Calculated properties

Formula & Space group & System & Method & E$_{surf}$ [J m⁻²] \\
\hline
Zr4Be2Si2C7 & P-3m1 & (0001) surface & r²SCAN & 1.72 \\